Calculated properties

CuPt5 [Cmmm, orthorhombic] by HISS+SOC => unit cell volume 173.7 Å³, number of formula units Z 2